{"compound": "HgZn₂S₃", "space_group": "Fdd2", "system": "V_Zn defect, on the 8a site, fractional coordinates 0, 0, 0.5", "method": "HSE06", "transition level above valence band (+2/0) [eV]": 0.59, "transition level below conduction band (+2/0) [eV]": 1.52, "transition level above valence band (0/-2) [eV]": 0.83, "transition level below conduction band (0/-2) [eV]": 1.27}
{"compound": "NaYCoWO6", "space_group": "P21", "system": "neutral Y-on-W antisite, 40-atom cell, from the pure elements", "method": "r2SCAN", "formation energy [eV]": -0.05}